crystal	functional	remark	result
amorphous (Ta2O5)0.59(Y2O3)0.22(La2O3)0.19	r²SCAN+rVV10	a learned potential made the glass	⟨Z*⟩ of La 4.37 e; ⟨Z*⟩ of O -2.43 e; ⟨Z*⟩ of Ta 5.73 e; ⟨Z*⟩ of Y 4.06 e
amorphous (La2O3)0.336(Ta2O5)0.191(SiO2)0.321(HfO2)0.153	r²SCAN+rVV10	a learned potential made the glass	⟨Z*⟩ of Hf 4.70 e; ⟨Z*⟩ of La 4.21 e; ⟨Z*⟩ of O -2.28 e; ⟨Z*⟩ of Si 3.28 e; ⟨Z*⟩ of Ta 5.29 e
amorphous (Al2O3)0.8(Sc2O3)0.12(La2O3)0.08	r²SCAN+rVV10	a learned potential made the glass	⟨Z*⟩ of Al 2.73 e; ⟨Z*⟩ of La 3.93 e; ⟨Z*⟩ of O -1.95 e; ⟨Z*⟩ of Sc 3.48 e
amorphous As45Te29Se26	r²SCAN+rVV10	a learned potential made the glass	⟨Z*⟩ of As 1.15 e; ⟨Z*⟩ of Se -1.33 e; ⟨Z*⟩ of Te -0.55 e